DFT results

compound	system	functional	remark	result
rutile (titanium dioxide)	substitutional F impurity at the O site paired with a substitutional Mg impurity at the Ti site	HSE	sensitive to the host's soft mode	total magnetic moment in charge state -1 0 μ_B
zinc-blende indium phosphide	substitutional S impurity at the P site paired with an In vacancy defect	HSE	S_P–v_In can rearrange into a lower defect; another spin is within 0.1 eV	total magnetic moment in charge state 0 2 μ_B